Simulation summary

ZrRhCuGa [F4̄3m] | DFT-r2SCAN | energy above the ground-state hull: 105 meV per atom | cohesive energy of the solid: 5.04 eV/atom | density of states at the Fermi level: 0.64 per eV per atom | band-structure Sommerfeld coefficient γ_band: 6.04 mJ/(mol K²) | D_calc: 8.86 g/cm³
La2Cu2Ga [Immm] | DFT-r2SCAN | energy above the ground-state hull: 48 meV per atom | cohesive energy of the solid: 4.04 eV/atom | density of states at the Fermi level: 0.95 per eV per atom | band-structure Sommerfeld coefficient γ_band: 11.15 mJ/(mol K²) | D_calc: 7.18 g/cm³
ScZnIn [P6₃mc] | DFT-r2SCAN | energy above the ground-state hull: 0.0 meV per atom | cohesive energy of the solid: 3.11 eV/atom | density of states at the Fermi level: 0.18 per eV per atom | band-structure Sommerfeld coefficient γ_band: 1.29 mJ/(mol K²) | D_calc: 6.21 g/cm³
LiSc₃Br₈ [R3̄m] | r2SCAN+rVV10 | energy above the ground-state hull: 0.0 meV per atom | cohesive energy of the solid: 4.01 eV/atom | density of states at the Fermi level: 0.24 per eV per atom | band-structure Sommerfeld coefficient γ_band: 6.8 mJ/(mol K²) | D_calc: 4.04 g/cm³
Ni₄Pt₁₅Cu [P4/mmm] | DFT-r2SCAN | energy above the ground-state hull: 13 meV per atom | cohesive energy of the solid: 5.48 eV/atom | density of states at the Fermi level: 1.20 per eV per atom | band-structure Sommerfeld coefficient γ_band: 56.4 mJ/(mol K²) | D_calc: 18.71 g/cm³ | formation energy per atom including spin-orbit coupling: -0.086 eV/atom
Sc₃Si [Pnma] | DFT-r2SCAN | energy above the ground-state hull: 47 meV per atom | cohesive energy of the solid: 4.68 eV/atom | density of states at the Fermi level: 0.55 per eV per atom | band-structure Sommerfeld coefficient γ_band: 5.20 mJ/(mol K²) | D_calc: 3.09 g/cm³
VRh₆Ga [P4/mmm] | DFT-r2SCAN | energy above the ground-state hull: 9 meV per atom | cohesive energy of the solid: 5.41 eV/atom | density of states at the Fermi level: 0.75 per eV per atom | band-structure Sommerfeld coefficient γ_band: 14.24 mJ/(mol K²) | D_calc: 11.26 g/cm³
Zr3GeC2 [P63/mmc] | DFT-r2SCAN | energy above the ground-state hull: 0.0 meV per atom | cohesive energy of the solid: 7.00 eV/atom | density of states at the Fermi level: 0.26 per eV per atom | band-structure Sommerfeld coefficient γ_band: 3.72 mJ/(mol K²) | D_calc: 6.64 g/cm³
Zr₂TaPd [P4/mmm] | DFT-r2SCAN | energy above the ground-state hull: 63 meV per atom | cohesive energy of the solid: 6.17 eV/atom | density of states at the Fermi level: 0.79 per eV per atom | band-structure Sommerfeld coefficient γ_band: 7.48 mJ/(mol K²) | D_calc: 10.07 g/cm³ | formation energy per atom including spin-orbit coupling: -0.307 eV/atom
TaSeAt [F4̄3m] | r2SCAN+rVV10 | energy above the ground-state hull: 0.0 meV per atom | density of states at the Fermi level: 0.64 per eV per atom | band-structure Sommerfeld coefficient γ_band: 4.56 mJ/(mol K²) | D_calc: 9.51 g/cm³ | formation energy per atom including spin-orbit coupling: -0.556 eV/atom
TaVP [P6̄2m] | DFT-r2SCAN | energy above the ground-state hull: 22 meV per atom | cohesive energy of the solid: 6.23 eV/atom | density of states at the Fermi level: 0.42 per eV per atom | band-structure Sommerfeld coefficient γ_band: 2.97 mJ/(mol K²) | D_calc: 10.59 g/cm³ | formation energy per atom including spin-orbit coupling: -0.889 eV/atom
Mg6NiSn [P42cm] | DFT-r2SCAN | energy above the ground-state hull: 23 meV per atom | cohesive energy of the solid: 2.39 eV/atom | density of states at the Fermi level: 0.25 per eV per atom | band-structure Sommerfeld coefficient γ_band: 4.80 mJ/(mol K²) | D_calc: 3.22 g/cm³ | formation energy per atom including spin-orbit coupling: -0.121 eV/atom
TaMn [Pm-3m] | DFT-r2SCAN | energy above the ground-state hull: 0.0 meV per atom | cohesive energy of the solid: 5.72 eV/atom | density of states at the Fermi level: 0.22 per eV per atom | band-structure Sommerfeld coefficient γ_band: 1.02 mJ/(mol K²) | D_calc: 13.87 g/cm³ | formation energy per atom including spin-orbit coupling: -0.145 eV/atom
NbAu₄ [I4/mmm] | DFT-r2SCAN | energy above the ground-state hull: 3 meV per atom | cohesive energy of the solid: 4.12 eV/atom | density of states at the Fermi level: 0.47 per eV per atom | band-structure Sommerfeld coefficient γ_band: 5.55 mJ/(mol K²) | D_calc: 16.7 g/cm³ | formation energy per atom including spin-orbit coupling: -0.112 eV/atom
L21 ScPd₂Ga | DFT-r2SCAN | energy above the ground-state hull: 0.0 meV per atom | cohesive energy of the solid: 4.65 eV/atom | density of states at the Fermi level: 0.47 per eV per atom | band-structure Sommerfeld coefficient γ_band: 4.40 mJ/(mol K²) | D_calc: 8.55 g/cm³
BaAg₅In₂ [Immm] | DFT-r2SCAN | energy above the ground-state hull: 89 meV per atom | cohesive energy of the solid: 2.80 eV/atom | density of states at the Fermi level: 0.42 per eV per atom | band-structure Sommerfeld coefficient γ_band: 7.92 mJ/(mol K²) | D_calc: 7.89 g/cm³